Simulation summary

PdRe2O8 (C2221)
functional: G₀W₀@r²SCAN
calculated difference between the direct and fundamental G0W0 band gaps without excitonic effects: 0.00 eV